First-principles data

Formula	Space group	Functional	Remark	Result
Ca1 Ce2 N5 P1	I4/mcm	HSE06	-	calculated E_g 1.5 eV
Mg1 Sn1 Zn1	P6_3/mmc	r2SCAN-L	doubtful: it includes the strain energy of another functional's geometry	formation enthalpy 0.0 eV per atom